tetragonal C24H20BRb (space group I-42m, #121)
functional: r2SCAN+rVV10
heat capacity at constant volume (50 K): 92 J/(mol K)
heat capacity at constant volume (100 K): 161 J/(mol K)
heat capacity at constant volume (200 K): 267 J/(mol K)
heat capacity at constant volume (298 K): 386 J/(mol K)
heat capacity at constant volume (600 K): 690 J/(mol K)
heat capacity at constant volume (1000 K): 883 J/(mol K)

monoclinic Ag6ZnGa2 (space group C2/m, #12)
functional: r2SCAN meta-GGA
energy above the hull (EAH): 48 meV atom⁻¹
cohesive energy: 2.69 eV/atom
total DOS at the Fermi energy: 0.24 per eV per atom
γ_band: 5.13 mJ/(mol K²)
density: 9.45 g/cm3